Crystal, Symmetry, Theory, Intraband plasma frequency [eV], RMS Fermi velocity [×10⁵ m/s], ρλ [×10⁻¹⁶ Ω m²], "ω_p,min [eV]", Drude plasma energy (maximum over directions) [eV], Resistivity × MFP along the best axis [×10⁻¹⁶ Ω m²]
Mg8IrAg2, C2/m, DFT-r2SCAN, 5.33, 7.82, 14.2, 4.42, 5.89, 11.6